Simulation summary

When the Ga<sub>Al</sub> defect in GaAl<sub>7</sub>N<sub>8</sub> (Cm, no. 8) (site 2a at 0.09 0 0.67, in the growth that favours it most) is calculated with r2SCAN with HSE06 band edges, the ΔH<sub>f</sub> (E<sub>F</sub> = E<sub>VBM</sub> + E<sub>g</sub>/2) is 0.08 eV.
When the N<sub>S</sub> defect in MgHg<sub>2</sub>S<sub>3</sub> (Imm2, no. 44) (site 2b at 0 0.5 0.27, in the growth that favours it most) is calculated with r2SCAN+rVV10 with HSE06 band edges (remark: further charges may be stable), the ΔH<sub>f</sub> (E<sub>F</sub> = E<sub>VBM</sub> + E<sub>g</sub>/2) is 3.55 eV.
When the B<sub>Ge</sub> defect in Ge<sub>7</sub>Si<sub>25</sub> (P1, no. 1) (site 1a at 0.87 0.37 0.75, in the growth that favours it most) is calculated with r2SCAN with HSE06 band edges, the ΔH<sub>f</sub> (E<sub>F</sub> = E<sub>VBM</sub> + E<sub>g</sub>/2) is 0.62 eV.
When the V<sub>Zn</sub> defect in Mg<sub>2</sub>CdZnSe<sub>4</sub> (I-42m, no. 121) (in the growth that favours it most) is calculated with r2SCAN+rVV10 with HSE06 band edges (remark: further charges may be stable), the ΔH<sub>f</sub> (E<sub>F</sub> = E<sub>VBM</sub> + E<sub>g</sub>/2) is 1.78 eV.
We ran r2SCAN+rVV10 with HSE06 band edges on the V<sub>Te</sub> defect in Bi<sub>4</sub>SnTe<sub>7</sub> (P-3m1, no. 164) (site 2d at 1/3 2/3 0.65, in the growth that favours it most) (remark: further charges may be stable) and found that its ΔH<sub>f</sub> (E<sub>F</sub> = E<sub>VBM</sub> + E<sub>g</sub>/2) is 1.32 eV.
When S on Se's site in Zn3SeS2 (Cc) (in the growth that favours it most) is calculated with r2SCAN with HSE06 band edges, the ΔH<sub>f</sub> (E<sub>F</sub> = E<sub>VBM</sub> + E<sub>g</sub>/2) is 0.04 eV.
We ran r2SCAN+rVV10 with HSE06 band edges on Al on Mg's site in MgCdTe2 (P3m1) (in the growth that favours it most) and found that its ΔH<sub>f</sub> (E<sub>F</sub> = E<sub>VBM</sub> + E<sub>g</sub>/2) is 0.09 eV.
We ran r2SCAN with HSE06 band edges on interstitial H in HgCdO2 (C2/m) (in equilibrium with the phases into which the crystal would decompose) (remark: The perfect crystal gains by a distortion that a defect or a carrier set off in another calculation, so it is probably unstable at 0 K, and these numbers are for the undistorted form) and found that its ΔH<sub>f</sub> (E<sub>F</sub> = E<sub>VBM</sub> + E<sub>g</sub>/2) is 0.44 eV.
When the V<sub>P</sub> defect in Ag<sub>3</sub>Sn<sub>2</sub>Si<sub>3</sub>P<sub>6</sub> (I-43m, no. 217) (in the growth that favours it most) is calculated with r2SCAN with HSE06 band edges, the ΔH<sub>f</sub> (E<sub>F</sub> = E<sub>VBM</sub> + E<sub>g</sub>/2) is 1.30 eV.
We ran r2SCAN with HSE06 band edges on Mg on Y's site in YCuTeS (P21/c) (in the growth that favours it most) and found that its ΔH<sub>f</sub> (E<sub>F</sub> = E<sub>VBM</sub> + E<sub>g</sub>/2) is 0.85 eV.
We ran r2SCAN with HSE06 band edges on Sb on Te's site in Ag2TeS3 (Cc) (in the growth that favours it most) and found that its ΔH<sub>f</sub> (E<sub>F</sub> = E<sub>VBM</sub> + E<sub>g</sub>/2) is 0.14 eV.
We ran r2SCAN+rVV10 with HSE06 band edges on the V<sub>Se</sub> defect in AgGaP<sub>2</sub>Se<sub>6</sub> (P-31c, no. 163) (in the growth that favours it most) and found that its ΔH<sub>f</sub> (E<sub>F</sub> = E<sub>VBM</sub> + E<sub>g</sub>/2) is 0.54 eV.
We ran r2SCAN with HSE06 band edges on the O<sub>P</sub> defect in Ga<sub>8</sub>As<sub>7</sub>P (F-43m, no. 216) (in the growth that favours it most) and found that its ΔH<sub>f</sub> (E<sub>F</sub> = E<sub>VBM</sub> + E<sub>g</sub>/2) is 2.56 eV.
When the V<sub>O</sub> defect in rutile GeO<sub>2</sub> (in the growth that favours it most) is calculated with r2SCAN with HSE06 band edges (remark: further charges may be stable), the ΔH<sub>f</sub> (E<sub>F</sub> = E<sub>VBM</sub> + E<sub>g</sub>/2) is 1.09 eV.
When the V<sub>Hg</sub> defect in HgCd<sub>2</sub>O<sub>3</sub> (R-3m, no. 166) (in equilibrium with the phases into which the crystal would decompose) is calculated with r2SCAN with HSE06 band edges (remark: further charges may be stable), the ΔH<sub>f</sub> (E<sub>F</sub> = E<sub>VBM</sub> + E<sub>g</sub>/2) is 1.64 eV.
When the Mg<sub>In</sub> defect in AgCdInSe<sub>3</sub> (Cm, no. 8) (in the growth that favours it most) is calculated with r2SCAN+rVV10 with HSE06 band edges (remark: further charges may be stable), the ΔH<sub>f</sub> (E<sub>F</sub> = E<sub>VBM</sub> + E<sub>g</sub>/2) is 0.45 eV.
When the V<sub>O</sub> defect in BaSi<sub>2</sub>O<sub>2</sub>N<sub>2</sub> (Pbcn, no. 60) (in the growth that favours it most) is calculated with r2SCAN with HSE06 band edges (remark: further charges may be stable), the ΔH<sub>f</sub> (E<sub>F</sub> = E<sub>VBM</sub> + E<sub>g</sub>/2) is 0.68 eV.
We ran r2SCAN+rVV10 with HSE06 band edges on the F<sub>Te</sub> defect in Rb<sub>2</sub>Te<sub>3</sub> (Pnma, no. 62) (site 4c at 0.24 0.25 0.78, in the growth that favours it most) and found that its ΔH<sub>f</sub> (E<sub>F</sub> = E<sub>VBM</sub> + E<sub>g</sub>/2) is 1.30 eV.
We ran r2SCAN with HSE06 band edges on the Cl<sub>O</sub> defect in BGO (Bi<sub>4</sub>Ge<sub>3</sub>O<sub>12</sub>) (in the growth that favours it most) (remark: further charges may be stable) and found that its ΔH<sub>f</sub> (E<sub>F</sub> = E<sub>VBM</sub> + E<sub>g</sub>/2) is 1.99 eV.
When the F<sub>S</sub> defect in orthorhombic Ag<sub>8</sub>GeS<sub>6</sub> (site 4a at 0.24 0.73 0.11, in the growth that favours it most) is calculated with r2SCAN with HSE06 band edges, the ΔH<sub>f</sub> (E<sub>F</sub> = E<sub>VBM</sub> + E<sub>g</sub>/2) is 0.40 eV.
When the V<sub>Ag</sub> defect in Ag<sub>2</sub>Al<sub>2</sub>Te<sub>3</sub>S (C2, no. 5) (in the growth that favours it most) is calculated with r2SCAN+rVV10 with HSE06 band edges, the ΔH<sub>f</sub> (E<sub>F</sub> = E<sub>VBM</sub> + E<sub>g</sub>/2) is -0.06 eV.
We ran r2SCAN with HSE06 band edges on the V<sub>Cu</sub> defect in CuNiSbS<sub>3</sub> (P2<sub>1</sub>2<sub>1</sub>2<sub>1</sub>, no. 19) (in the growth that favours it most) and found that its ΔH<sub>f</sub> (E<sub>F</sub> = E<sub>VBM</sub> + E<sub>g</sub>/2) is 0.49 eV.
We ran r2SCAN with HSE06 band edges on the F<sub>S</sub> defect in defect-spinel Al<sub>2</sub>S<sub>3</sub> (site 16h at 0 0.01 0.08, in the growth that favours it most) and found that its ΔH<sub>f</sub> (E<sub>F</sub> = E<sub>VBM</sub> + E<sub>g</sub>/2) is 0.34 eV.
When the La<sub>Ba</sub> defect in BaCu<sub>2</sub>GeS<sub>4</sub> (P3<sub>1</sub>21, no. 152) (in the growth that favours it most) is calculated with r2SCAN with HSE06 band edges, the ΔH<sub>f</sub> (E<sub>F</sub> = E<sub>VBM</sub> + E<sub>g</sub>/2) is 0.48 eV.